NbTeSe in R3m, No. 160 | r2SCAN | unit cell volume (hexagonal axes, Z = 3): 233.9 Å³
Hf₂Zr₂Mo₃Mn₅ in R3̄m, No. 166 | r2SCAN | unit cell volume (hexagonal axes, 36 atoms): 610.6 Å³ | volume per atom: 16.96 Å³
Ag₂H₆N₂IBr in Pm, No. 6 | r2SCAN | unit cell volume (Z = 1): 183.8 Å³ | volume per atom: 15.32 Å³
Y₈BSe₃S₄ in R3̄m, No. 166 | r2SCAN | unit cell volume (hexagonal axes): 1064 Å³ | number of formula units Z: 3 | volume per atom: 22.17 Å³